DFT results

Formula, Space group, Method, Bulk modulus B [GPa]
Mn2Co5Be, Amm2, DFT-r2SCAN, 157
InTiTaO6, P312, DFT-r2SCAN, 185
MgGe3Se4, R3m, r²SCAN+rVV10, 48
Ca3ScGa4, P4/mmm, DFT-r2SCAN, 49